Computed values

Formula & Symmetry & Functional & Remark & Result \\
\hline
Sr3TiSn2O9 & P-3m1 & PBEsol & - & unit cell volume (Z = 1) 192.5 Å³ \\
SrScAs & P4/nmm & WC & doubtful: it relaxed to a cell whose proportions differ from the given one's by over 8% & unit cell volume 162.3 Å³; number of atoms in the cell 6 \\
Ga3Mn2Si2 & I4/mmm & r2SCAN & - & unit cell volume (14 atoms) 192.4 Å³ \\
CuInSeSnTe3 & P1 & LDA & - & unit cell volume 207.2 Å³; number of atoms in the cell 7 \\